Calculated properties

HSEsol predicts that a sheet of InF has an ionization potential of 5.2 eV.
r²SCAN gives the (010) surface of La₅Gd₃O₁₂ (space group P1) (terminated by LaO₂ over La₂O₂, from the bulk band edges) a surface ionization energy of 4.5 eV.
r²SCAN gives the (010) surface of BaTi₂O₅ (space group Cmcm) a surface ionization energy of 5.9 eV.
HSE06 predicts that the (001) surface of Bi₄Nb₂O₁₁ (space group P1̄) (terminated by half a layer of O over O, from the bulk band edges) has a surface ionization energy of 7.2 eV.
HSE06 predicts that the (001) surface of LiMo₃O₄(PO₄)₃ (space group P1̄) (terminated by O over O, from the bulk band edges) has a surface ionization energy of 8.7 eV.
r²SCAN gives the (101̄1) surface of In₂(CN₂)₃ (space group R3̄c) (terminated by CN₂ over InN, from the bulk band edges) a surface ionization energy of 7.2 eV.
r²SCAN predicts that the (11-20) surface of K6CdO4 (space group P63mc) (ending in K (out of KO) over O (out of KO) and K, from the bulk band edges) has a surface ionization energy of 2.1 eV.
r²SCAN+rVV10 gives the (331̄) surface of Mg₂CdTe₃ (space group Cc) (terminated by Mg₂CdTe₃ over Mg₂CdTe₃, from the bulk band edges) a surface ionization energy of 6.0 eV.
HSE06 predicts that the (101̄0) surface of hexagonal Na₃Bi (space group P6₃/mmc) (terminated by half a layer of Na over Na₂Bi, from the bulk band edges) has a surface ionization energy of 3.0 eV.
r²SCAN+rVV10 predicts that the (101) surface of AuAlSe2 (space group P42/m) (ending in Se over AlSe, from the bulk band edges) has a surface ionization energy of 6.4 eV.
r²SCAN predicts that the (101) surface of K2(NO2)(NO3) (space group P21/m) has a surface ionization energy of 5.2 eV.
r²SCAN predicts that the (0001) surface of CsK₂LuNb₂O₈ (space group P3̄) has a surface ionization energy of 6.2 eV.
HSE06 predicts that the (110) surface of AgGaTeSe (space group I2₁2₁2₁) (terminated by Se over AgGa, from the bulk band edges) has a surface ionization energy of 5.8 eV.
r²SCAN predicts that the (010) surface of MgHg₂Se₃ (space group Imm2) has a surface ionization energy of 6.0 eV.
HSE06 predicts that the (223̄) surface of Ca₂W₃O₈ (space group Cm) (terminated by W₂O₄ (out of Ca₂W₃O₈) over Ca₂W₃O₈, from the bulk band edges) has a surface ionization energy of 5.4 eV.
r²SCAN predicts that the (10-1) surface of Ni3Sn(PO4)4 (space group Pm) (ending in half a plane of O over NiO, from the bulk band edges) has a surface ionization energy of 7.3 eV.
HSE06 gives the (010) surface of BaLaBi₂S₆ (space group P2₁/c) (terminated by BaS over BaS, from the bulk band edges) a surface ionization energy of 4.3 eV.
r²SCAN gives the (001) surface of K₂Y₄Cu₄Se₉ (space group C2/m) (terminated by KCu over Se, from the bulk band edges) a surface ionization energy of 4.2 eV.
HSE06 gives the (110) surface of CuMg₂GaS₄ (space group I4̄2m) (terminated by CuGaS₂ over Mg₂S₂, from the bulk band edges) a surface ionization energy of 6.6 eV.
r²SCAN predicts that the (010) surface of Zn₃TeS₂ (space group Cc) has a surface ionization energy of 5.9 eV.
r²SCAN+rVV10 gives the (001) surface of AgInGa₄Te₈ (space group C2) (terminated by Te over Ga, Te and Te, from the bulk band edges) a surface ionization energy of 5.0 eV.
HSE06 gives the (101̄16) surface of ordered MgTe₀.₂₅Se₀.₇₅ (space group R3m) (terminated by Mg₄TeSe₃ over Mg₄TeSe₃, from the bulk band edges) a surface ionization energy of 5.8 eV.
HSE06 gives the (112̄0) surface of ordered Ga₀.₅Al₀.₅Sb (space group R3m) (terminated by GaAlSb₂ over GaAlSb₂, from the bulk band edges) a surface ionization energy of 5.0 eV.
HSE06 predicts that the (210) surface of rock-salt TmN (terminated by TmN over TmN, from the bulk band edges) (remark: 4f levels left out) has a surface ionization energy of 3.8 eV.